When tetragonal LuFe4Al8 [No. 139] is calculated with PBEsol+DMFT at 600 K with a fixed double counting, the spectral weight on magnetic ions normalised to the total at the poorer edge of the DMFT energy gap, assigned 0 if there is no gap or a broad band sets it is 0.0 %.
When rhombohedral NaYZnSe3 [No. 160] is calculated with r2SCAN+rVV10, the electron effective mass is 0.59 m_e.
We ran r²SCAN on orthorhombic CaCu2Ga [No. 62] and found that its magnetization M is 0.00 μ_B/atom.
When tetragonal Pb2SnTi3O9 [No. 123] (2 GPa) is calculated with LDA, the calculated VBM–CBM gap is 1.17 eV.